Calculated properties

We ran GGA-PBEsol on chalcopyrite magnesium silicon arsenide (temperature: 300) and found that its PBEsol phonon thermal conductivity in the c direction at 300 K from the Boltzmann transport equation is 10.82 W/mK.